TaPt8Al2 [C2/m, no. 12] by r2SCAN → calculated E_g^SOC 0.00 eV
Ca2Bi3 [Immm, no. 71] by r2SCAN+rVV10 → calculated E_g^SOC 0.00 eV
ordered Hf0.5Zr0.5Zn [P4/mmm, no. 123] by r2SCAN → calculated E_g^SOC 0.00 eV
TiGe7O16 [P2/m] by HSE06 → calculated E_g^SOC 3.19 eV
NaTl4Np3O12 [I4/mmm, no. 139] by r2SCAN+U → calculated E_g^SOC 0.75 eV
Sc3NiRh2Sn3 [P-62m, no. 189] by r2SCAN → calculated E_g^SOC 0.00 eV
Ca7Bi3O2 [Cmmm, no. 65] by r2SCAN+rVV10 → calculated E_g^SOC 0.00 eV
Ir3Zn4 [P63/m, no. 176] by r2SCAN → calculated E_g^SOC 0.00 eV
TaCo2Cu [P4/mmm, no. 123] by r2SCAN → calculated E_g^SOC 0.00 eV
La2Ir [P-3m1, no. 164] by r2SCAN+rVV10 → calculated E_g^SOC 0.00 eV
Sn3Te2S2 [C2/m, no. 12] by HSE06 → calculated E_g^SOC 0.00 eV
Cd31SnSe24S8 [Cm] by HSEsol → calculated E_g^SOC 0.92 eV, crystallographic density D_x 5.48 g/cm3, formation energy with respect to competing phases 18 meV atom⁻¹
Sc6IrTe2 [P-62m, no. 189] by r2SCAN → calculated E_g^SOC 0.00 eV
La2Pd3PtSb4 [P-4m2, no. 115] by HSE06 → calculated E_g^SOC 0.00 eV
Hf4AlC2Bi [P-6m2, no. 187] by r2SCAN → calculated E_g^SOC 0.00 eV
MgPt6B3 [Cm, no. 8] by r2SCAN → calculated E_g^SOC 0.00 eV